Calculated properties

At the r²SCAN+rVV10 level, YH2Cl in P21/m shows a M$_{tot}$ per f.u. of 0.00 μ_B.
At the DFT-r2SCAN level, Co4PtB3 in I4/mcm shows a net moment per formula unit of 0.00 μB.